First-principles data

We ran DFT (r2SCAN) on Mg2AgAl (Amm2) and found that its electrons per atom (filled shells, Ag 4d) is 9.8, its band centre from the Fermi level (filled shells, Ag 4d) is -5.65 eV, its electrons per atom (filled shells, Al 3p) is 3.2 and its band centre from the Fermi level (filled shells, Al 3p) is -2.95 eV. When CoPt₃Si₄Y₂ (P-4m2, tetragonal) is calculated with DFT (r2SCAN), the electrons per atom (filled shells, Si 3p) is 2.9 and the band centre from the Fermi level (filled shells, Si 3p) is -4.20 eV. We ran DFT (r2SCAN) on Hf₂Pd₉Te (P4/mmm, tetragonal) and found that its electrons per atom (filled shells, Hf 5d) is 2.7, its band centre from the Fermi level (filled shells, Hf 5d) is -3.34 eV, its electrons per atom (filled shells, Pd 4d) is 9.3, its band centre from the Fermi level (filled shells, Pd 4d) is -3.07 eV, its electrons per atom (filled shells, Te 5s) is 1.8 and its band centre from the Fermi level (filled shells, Te 5s) is -12.17 eV. We ran r²SCAN+rVV10 on C₉H₁₁N₃S₂ (P-1, triclinic) and found that its electrons per atom (filled shells, S 3p) is 4.0 and its band centre from the valence band top (filled shells, S 3p) is -2.12 eV. We ran DFT (r2SCAN) on La₃MgRh (C2/m, monoclinic) and found that its electrons per atom (filled shells, La 5d) is 2.4, its band centre from the Fermi level (filled shells, La 5d) is -1.52 eV, its electrons per atom (filled shells, La 4f) is 0.2, its band centre from the Fermi level (filled shells, La 4f) is -1.59 eV, its electrons per atom (filled shells, Rh 4d) is 8.3 and its band centre from the Fermi level (filled shells, Rh 4d) is -2.70 eV. When AlCuMgPd (F-43m, cubic) is calculated with DFT (r2SCAN), the electrons per atom (filled shells, Pd 4d) is 9.5, the band centre from the Fermi level (filled shells, Pd 4d) is -3.78 eV, the electrons per atom (filled shells, Cu 3d) is 9.8, the band centre from the Fermi level (filled shells, Cu 3d) is -3.45 eV, the electrons per atom (filled shells, Al 3p) is 2.9 and the band centre from the Fermi level (filled shells, Al 3p) is -3.36 eV. When CrGa₃Ge₂Sc₃ (P-62m, hexagonal) is calculated with DFT (r2SCAN), the electrons per atom (filled shells, Ga 4p) is 2.3, the band centre from the Fermi level (filled shells, Ga 4p) is -3.76 eV, the electrons per atom (filled shells, Ge 4s) is 1.3, the band centre from the Fermi level (filled shells, Ge 4s) is -9.34 eV, the electrons per atom (filled shells, Ge 4p) is 3.1 and the band centre from the Fermi level (filled shells, Ge 4p) is -3.46 eV. We ran DFT (r2SCAN) on antiperovskite CCe₃In and found that its electrons per atom (filled shells, Ce 5d) is 2.1, its band centre from the Fermi level (filled shells, Ce 5d) is -1.76 eV, its electrons per atom (filled shells, Ce 4f) is 1.1, its band centre from the Fermi level (filled shells, Ce 4f) is -0.55 eV, its electrons per atom (filled shells, In 5s) is 1.2 and its band centre from the Fermi level (filled shells, In 5s) is -5.11 eV. When FeAu2ScO6 (C2/c) is calculated with r²SCAN+U, the electrons per atom (filled shells, Fe 3d) is 5.7, the band centre from the valence band top (filled shells, Fe 3d) is -6.34 eV, the electrons per atom (filled shells, Au 5d) is 8.8, the band centre from the valence band top (filled shells, Au 5d) is -4.01 eV, the electrons per atom (filled shells, Sc 3d) is 1.2 and the band centre from the valence band top (filled shells, Sc 3d) is -3.66 eV. When Co₃F₅O (Cm, monoclinic) is calculated with r²SCAN+U, the electrons per atom (filled shells, Co 3d) is 7.0, the band centre from the valence band top (filled shells, Co 3d) is -3.09 eV, the electrons per atom (filled shells, O 2p) is 5.0, the band centre from the valence band top (filled shells, O 2p) is -2.87 eV, the electrons per atom (filled shells, F 2p) is 5.7 and the band centre from the valence band top (filled shells, F 2p) is -4.55 eV. When SbSi₃Zr₅ (P6₃/mcm, hexagonal) is calculated with DFT (r2SCAN), the electrons per atom (filled shells, Zr 4d) is 3.2, the band centre from the Fermi level (filled shells, Zr 4d) is -2.02 eV, the electrons per atom (filled shells, Si 3p) is 3.0, the band centre from the Fermi level (filled shells, Si 3p) is -2.62 eV, the electrons per atom (filled shells, Sb 5s) is 1.4 and the band centre from the Fermi level (filled shells, Sb 5s) is -10.52 eV. We ran r²SCAN+rVV10 on C11H12ClN3O (P-1) and found that its electrons per atom (filled shells, C 2p) is 2.8, its band centre from the valence band top (filled shells, C 2p) is -5.16 eV, its electrons per atom (filled shells, H 1s) is 0.6, its band centre from the valence band top (filled shells, H 1s) is -5.93 eV, its electrons per atom (filled shells, O 2p) is 5.0 and its band centre from the valence band top (filled shells, O 2p) is -3.45 eV. When (C₆H₁₀N₂)Br₂ (P-1, triclinic) is calculated with r²SCAN+rVV10, the electrons per atom (filled shells, Br 4p) is 5.7 and the band centre from the valence band top (filled shells, Br 4p) is -0.64 eV. When BaSr2Ag2 (P21/m) is calculated with DFT (r2SCAN), the electrons per atom (filled shells, Ba 5p) is 6.0, the band centre from the Fermi level (filled shells, Ba 5p) is -14.54 eV, the electrons per atom (filled shells, Ag 4d) is 9.9 and the band centre from the Fermi level (filled shells, Ag 4d) is -5.06 eV. When Ge₂RhRuYb (I-4m2, tetragonal) is calculated with DFT (r2SCAN), the electrons per atom (filled shells, Rh 4d) is 8.4, the band centre from the Fermi level (filled shells, Rh 4d) is -2.88 eV, the electrons per atom (filled shells, Ge 4s) is 1.2, the band centre from the Fermi level (filled shells, Ge 4s) is -9.40 eV, the electrons per atom (filled shells, Ge 4p) is 2.7 and the band centre from the Fermi level (filled shells, Ge 4p) is -3.64 eV. We ran r²SCAN+rVV10 on RbSe₄TaTl₂ (I-42m, tetragonal) and found that its electrons per atom (filled shells, Rb 4p) is 6.0, its band centre from the valence band top (filled shells, Rb 4p) is -10.32 eV, its electrons per atom (filled shells, Tl 6s) is 1.9, its band centre from the valence band top (filled shells, Tl 6s) is -4.02 eV, its electrons per atom (filled shells, Tl 6p) is 1.0 and its electrons per atom (filled shells, Ta 5d) is 3.7. When BaMn(PO4)2 (P-3) is calculated with r²SCAN+U, the electrons per atom (filled shells, O 2p) is 5.0 and the band centre from the valence band top (filled shells, O 2p) is -2.64 eV. When Li₅Sn₂ (R-3m, rhombohedral) is calculated with DFT (r2SCAN), the electrons per atom (filled shells, Sn 5s) is 1.5, the band centre from the Fermi level (filled shells, Sn 5s) is -7.45 eV, the electrons per atom (filled shells, Sn 5p) is 3.7 and the band centre from the Fermi level (filled shells, Sn 5p) is -2.15 eV. When AgBr₅In (C2/c, monoclinic) is calculated with r²SCAN+rVV10, the electrons per atom (filled shells, Ag 4d) is 9.6, the band centre from the Fermi level (filled shells, Ag 4d) is -3.41 eV, the electrons per atom (filled shells, In 5s) is 0.9, the band centre from the Fermi level (filled shells, In 5s) is -6.30 eV, the electrons per atom (filled shells, In 5p) is 1.4 and the electrons per atom (filled shells, Br 4p) is 5.3. We ran r²SCAN+rVV10 on BaGeSe₃ (C2/m, monoclinic) and found that its electrons per atom (filled shells, Ba 5p) is 6.0, its band centre from the valence band top (filled shells, Ba 5p) is -12.70 eV, its electrons per atom (filled shells, Ge 4s) is 1.3, its band centre from the valence band top (filled shells, Ge 4s) is -9.56 eV, its electrons per atom (filled shells, Ge 4p) is 2.3 and its electrons per atom (filled shells, Se 4p) is 4.8. When Ba₄ORh (P2/m, monoclinic) is calculated with r²SCAN+rVV10, the electrons per atom (filled shells, Ba 5p) is 5.9, the band centre from the Fermi level (filled shells, Ba 5p) is -14.12 eV, the electrons per atom (filled shells, Rh 4d) is 9.0, the band centre from the Fermi level (filled shells, Rh 4d) is -2.09 eV, the electrons per atom (filled shells, O 2p) is 5.3 and the band centre from the Fermi level (filled shells, O 2p) is -3.82 eV. We ran r²SCAN+rVV10 on DyAg(C₂O₄)(SO₄)·H₂O (C2/m, monoclinic) and found that its electrons per atom (filled shells, C 2p) is 1.9, its band centre from the valence band top (filled shells, C 2p) is -7.21 eV, its electrons per atom (filled shells, S 3p) is 1.2, its band centre from the valence band top (filled shells, S 3p) is -6.90 eV, its electrons per atom (filled shells, O 2p) is 4.8 and its band centre from the valence band top (filled shells, O 2p) is -3.99 eV. When CaZrF6 (Cmme) is calculated with DFT (r2SCAN), the electrons per atom (filled shells, Zr 4d) is 1.5, the band centre from the valence band top (filled shells, Zr 4d) is -2.92 eV, the electrons per atom (filled shells, F 2p) is 5.6 and the band centre from the valence band top (filled shells, F 2p) is -1.69 eV. When O₄PtRu (P2₁/c, monoclinic) is calculated with DFT (r2SCAN), the electrons per atom (filled shells, Pt 5d) is 7.6, the band centre from the valence band top (filled shells, Pt 5d) is -4.56 eV, the electrons per atom (filled shells, Ru 4d) is 5.9, the band centre from the valence band top (filled shells, Ru 4d) is -3.35 eV, the electrons per atom (filled shells, O 2p) is 4.8 and the band centre from the valence band top (filled shells, O 2p) is -4.84 eV. We ran r²SCAN+rVV10 on SbSn₅Te₄ (I4/m, tetragonal) and found that its electrons per atom (filled shells, Sn 5s) is 1.8, its band centre from the Fermi level (filled shells, Sn 5s) is -6.35 eV, its electrons per atom (filled shells, Sn 5p) is 2.1, its electrons per atom (filled shells, Sb 5s) is 1.6, its band centre from the Fermi level (filled shells, Sb 5s) is -9.18 eV and its electrons per atom (filled shells, Sb 5p) is 3.4. When Cr₂MoV₂ (R-3m, rhombohedral) is calculated with DFT (r2SCAN), the electrons per atom (filled shells, V 3d) is 3.9, the band centre from the Fermi level (filled shells, V 3d) is -1.63 eV, the electrons per atom (filled shells, Mo 4d) is 5.3, the band centre from the Fermi level (filled shells, Mo 4d) is -2.57 eV, the electrons per atom (filled shells, Cr 3d) is 5.2 and the band centre from the Fermi level (filled shells, Cr 3d) is -1.77 eV. We ran DFT (r2SCAN) on MgCo4Sn6 (I-42m) and found that its electrons per atom (filled shells, Co 3d) is 8.1, its band centre from the Fermi level (filled shells, Co 3d) is -1.79 eV, its electrons per atom (filled shells, Sn 5s) is 1.5, its band centre from the Fermi level (filled shells, Sn 5s) is -7.85 eV, its electrons per atom (filled shells, Sn 5p) is 2.8 and its band centre from the Fermi level (filled shells, Sn 5p) is -3.83 eV. We ran DFT (r2SCAN) on BiCu₄P₂Sr (P4/mmm, tetragonal) and found that its electrons per atom (filled shells, Cu 3d) is 9.7, its band centre from the Fermi level (filled shells, Cu 3d) is -3.16 eV, its electrons per atom (filled shells, Bi 6s) is 1.8, its band centre from the Fermi level (filled shells, Bi 6s) is -11.17 eV, its electrons per atom (filled shells, Bi 6p) is 3.7 and its band centre from the Fermi level (filled shells, Bi 6p) is -3.09 eV. When C₇H₁₂AgBrN₂O₇S (P-1, triclinic) is calculated with r²SCAN+rVV10, the electrons per atom (filled shells, N 2p) is 4.3, the band centre from the valence band top (filled shells, N 2p) is -6.90 eV, the electrons per atom (filled shells, H 1s) is 0.5, the band centre from the valence band top (filled shells, H 1s) is -7.53 eV, the electrons per atom (filled shells, S 3p) is 1.4 and the band centre from the valence band top (filled shells, S 3p) is -7.31 eV. When ZnGeSe2 (P3m1) is calculated with r²SCAN+rVV10, the electrons per atom (filled shells, Zn 3d) is 10, the band centre from the valence band top (filled shells, Zn 3d) is -7.05 eV, the electrons per atom (filled shells, Ge 4s) is 1.9, the band centre from the valence band top (filled shells, Ge 4s) is -6.90 eV, the electrons per atom (filled shells, Ge 4p) is 1.9 and the electrons per atom (filled shells, Se 4p) is 4.8. We ran DFT (r2SCAN) on AsNiSe (P2₁/c, monoclinic) and found that its electrons per atom (filled shells, Ni 3d) is 8.7, its band centre from the Fermi level (filled shells, Ni 3d) is -2.65 eV, its electrons per atom (filled shells, As 4s) is 1.8, its band centre from the Fermi level (filled shells, As 4s) is -11.24 eV, its electrons per atom (filled shells, As 4p) is 3.3 and its band centre from the Fermi level (filled shells, As 4p) is -4.10 eV. When C13H12N2O (P-1) is calculated with r²SCAN+rVV10, the electrons per atom (filled shells, N 2p) is 3.7 and the band centre from the valence band top (filled shells, N 2p) is -4.51 eV.